With HSE12, we obtain for Fe6UGe6 (space group P6/mmm) (remark: another spin order may be lower) a net magnetic moment of 17.40 μB per formula unit. With OFR2, we obtain for Fe3N (space group P6322) a net magnetic moment of 6.14 μB per formula unit. With DFT (r2SCAN), we obtain for SrCu3O4 (space group P4/mmm) a net magnetic moment of 0.00 μB per formula unit. Calculations on VTaLa2N5 (space group P21) with DFT (r2SCAN) yield a net magnetic moment of 0.00 μB per formula unit. Calculations on MnLaOTe (space group P21/m) with r2SCAN+rVV10 (remark: the magnetic order is undecided) yield a net magnetic moment of 0.00 μB per formula unit. With DFT (r2SCAN), we obtain for LuYCu2S4 (space group P3m1) a net magnetic moment of 0.00 μB per formula unit. With r2SCAN+U, we obtain for FeNiBe2O4 (space group P-3m1) (remark: the magnetic order is undecided) a net magnetic moment of 6.0 μB per formula unit. Calculations on PtSr3CsI5 (space group Pmmm) with rev-vdW-DF2 yield a net magnetic moment of 0.00 μB per formula unit. Calculations on NaSr2Rh (space group R-3m) with DFT (r2SCAN) yield a net magnetic moment of 0.00 μB per formula unit. Calculations on In2CdGeN4 (space group I-4) with r2SCAN+rVV10 yield a net magnetic moment of 0.00 μB per formula unit. Calculations on half-Heusler TiNiSn (space group F-43m) with DFT (r2SCAN) yield a net magnetic moment of 0.00 μB per formula unit. With DFT (r2SCAN), we obtain for LiHCl2 (space group Fdd2) a net magnetic moment of 0.00 μB per formula unit. With HSE06+D3, we obtain for Sn2Bi2Te5 (space group P-3m1) a net magnetic moment of 0.00 μB per formula unit. With DFT (r2SCAN), we obtain for Zn2Ir4KP2 (space group P4/mmm) a net magnetic moment of 0.00 μB per formula unit. With r2SCAN+U, we obtain for CuBiO2 (space group R-3m) a net magnetic moment of 0.00 μB per formula unit. Calculations on Sn2PtSr3O9 (space group P21/c) with DFT (r2SCAN) yield a net magnetic moment of 0.00 μB per formula unit. Calculations on NiMnPO5 (space group C2/c) with PBE+U yield a net magnetic moment of 2.0 μB per formula unit. With hybrid DFT (HSE06), we obtain for BaIrSiO6 (space group P312) (remark: another spin order may be lower) a net magnetic moment of 3.00 μB per formula unit. Calculations on wurtzite cobaltous oxide (space group P63mc) with hybrid DFT (HSE06) yield a net magnetic moment of 0.00 μB per formula unit. With DFT (r2SCAN), we obtain for Sn7Co2La3 (space group Cmmm) a net magnetic moment of 1.40 μB per formula unit. With DFT (r2SCAN), we obtain for Co3Li2Na3N3 (space group P-62m) a net magnetic moment of 0.00 μB per formula unit. With DFT (r2SCAN), we obtain for HfGdLiO4 (space group P4122) a net magnetic moment of 0.00 μB per formula unit. With optB86b-vdW, we obtain for Au9MnTi2 (space group P4/mmm) (remark: another spin order may be lower) a net magnetic moment of 7.57 μB per formula unit. With r2SCANh, we obtain for Tl2AlCrF6 (space group I4/mmm) a net magnetic moment of 0.00 μB per formula unit.